First-principles data

Within Stillinger-Weber (force field), Hg4STe3 [R3m, #160] is found to have a cell volume V (hexagonal axes) of 750.8 Å³ and a number of formula units Z of 3.